First-principles data

r2SCAN gives a La₂Pd₂AsPO₂(100) slab [P4mm, tetragonal] (top layer LaPdPO, then LaPdAsO) a workfunction of 3.58 eV.

r2SCAN+U predicts that a statistically disordered mixed crystal of CaSn₀.₂₅V₀.₇₅O₃ [Pnma, orthorhombic] has an alloy formation energy relative to the end members of 17.6 meV atom⁻¹, a mixing enthalpy interaction parameter of 0.470 eV per shared site, a net spin moment ms of 0.00 μB/atom, a density ρ of 4.63 g/cc and a volume in excess of the Vegard's law prediction of 0.4 %.

r2SCAN+rVV10 predicts that Cu₂MgSbSe₄ [I4̄2m, tetragonal] has a volume-normalised absorption cross-section of a small spherical particle in water over 400–700 nm of 11 μm²/μm³ and a volume-normalised absorption cross-section of a small spherical particle in water over 700–1350 nm of 4.8 μm²/μm³.

r2SCAN+U gives NiPtO4 [Cmmm] a modulus of the Ni atomic spin moment with SO coupling of 1.49 Bohr magnetons and a modulus of the Pt atomic spin moment with SO coupling of 0.38 Bohr magnetons.